Calculated properties

r2SCAN predicts that the a-SiO2/a-HfO2 interface with Yb–P oxide interlayer (cation ratio 75:25) (remark: a learned potential made the glass) has an increase in total thickness (Δd) of 2.77 Å and a relative energy per cation (crystalline oxide = 0) of -0.189 eV.